Calculated properties

r2SCAN+rVV10 with the gap of HSE06, with independent particles predicts that stannite-type HgCu2SiTe4 has a thin-film extinction coefficient (k) at λ = 193 nm of 2.08 and a film refractive index at 193 nm of 1.98. r2SCAN, with independent particles gives Sn6Mn6Tm in P6/mmm, hexagonal a thin-film extinction coefficient (k) at λ = 193 nm of 2.38 and a film refractive index at 193 nm of 1.35. r2SCAN, with independent particles gives CrB in Cmcm, orthorhombic a thin-film extinction coefficient (k) at λ = 193 nm of 2.23 and a film refractive index at 193 nm of 1.85.